Computed values

Pt₇Co₂ [P-31m, No. 162] by OFR2 => unit cell volume (9 atoms) 129.1 Å³
AuGeAs [R3m, No. 160] by PBEsol => unit cell volume (hexagonal axes) 214.8 Å³, number of atoms in the cell 9
MnCdO₃ [I4/mcm, No. 140] by PBE => unit cell volume 211.6 Å³, number of formula units Z 4
Ca5CrNi2O8 [P4/mmm] by PBEsol => unit cell volume (16 atoms) 190.3 Å³, volume per atom 11.90 Å³